Task: estimate the r2SCAN result for TaCuGa2 (space group P4/mmm).
Answer: lowest optical phonon at the zone centre (negative if imaginary) 110.7 cm⁻¹, mean linear thermal expansion coefficient at 300 K 10.80 10⁻⁶/K, mean Grüneisen parameter at 300 K 1.907, heat capacity at constant pressure at 300 K 97.28 J/(mol K) and entropy at 298.15 K 137.68 J/(mol K)